First-principles data

| compound | space group | case | functional | remark | energy of substitution [eV] |
|---|---|---|---|---|---|
| zircon-type HfSiO4 | - | tin atom occupying a hafnium lattice site (Sn_Hf), substitution level 1/6 | PBEsol | - | 6.69 |
| FeCoNiAl | F-43m | Mn substituting for Co, 1 in 8 | PET-OMat-S (machine-learned potential) | - | 0.42 |
| rhombohedral TaWMoCo9 | R3m, rhombohedral | zirconium atom occupying a tantalum lattice site (Zr_Ta), substitution level 1/4 | r2SCAN+SOC | doubtful: it includes the strain energy of another functional's geometry | 0.32 |
| TaIrCu4 | F-43m | Zn substituting for Cu, 1 in 16 | MACE-MPA-0 (machine-learned potential) | - | -0.19 |
| monoclinic LaPd2F8 | C2/m, monoclinic | silver atom occupying a palladium lattice site (Ag_Pd), substitution level 1/6 | r2SCAN+rVV10 | - | 0.91 |
| TiNbMnRu | P4mm | Re substituting for Mn, 1 in 8 | r²SCAN | - | -0.59 |
| tetragonal ordered Sr2Sb0.5As0.5 | P4/mmm, tetragonal | calcium atom occupying a strontium lattice site (Ca_Sr), substitution level 1/16 | HSE06 | - | 0.10 |
| tetragonal YHfIr2 | P4/mmm, tetragonal | niobium atom occupying a hafnium lattice site (Nb_Hf), substitution level 1/8 | PET-OMat-S (machine-learned potential) | - | 1.50 |
| tetragonal LiCuIn2Se4 | I-42m, tetragonal | cadmium atom occupying an indium lattice site (Cd_In), substitution level 1/8 | rev-vdW-DF2 | doubtful: it includes the strain energy of another functional's geometry | 0.53 |
| rhombohedral Nb3Mo3PtAl | R3, rhombohedral | zinc atom occupying an aluminum lattice site (Zn_Al), substitution level 1/4 | PET-MAD-S 1.6 (machine-learned potential) | - | 1.06 |
| hexagonal LiO | P63/mmc | Be substituting for Li (site 2 of 2), 1 in 16 | HSE06 | - | -1.06 |
| 4Hc-TaSe2 | P63mc, hexagonal | titanium atom occupying a tantalum lattice site (Ti_Ta) (site 1 of 2), substitution level 1/16 | LDA | doubtful: it includes the strain energy of another functional's geometry | -0.66 |
| monoclinic ordered ZnS0.2Te0.8 | Cm, monoclinic | gallium atom occupying a zinc lattice site (Ga_Zn) (next to 4 Te), substitution level 1/25 | PET-OMat-S (machine-learned potential) | - | 0.63 |
| trigonal ScZrN | P3m1, trigonal | phosphorus atom occupying a nitrogen lattice site (P_N), substitution level 1/9 | OFR2 | doubtful: it includes the strain energy of another functional's geometry | 2.02 |
| trigonal Y3RhIn2Al3 | P31m, trigonal | silicon atom occupying an aluminum lattice site (Si_Al), substitution level 1/9 | SevenNet-0 (machine-learned potential) | - | 0.09 |
| monoclinic ordered In0.5Al0.5Sb | Pm, monoclinic | tin atom occupying an indium lattice site (Sn_In) (site 3 of 3), substitution level 1/12 | PBEsol | doubtful | 0.61 |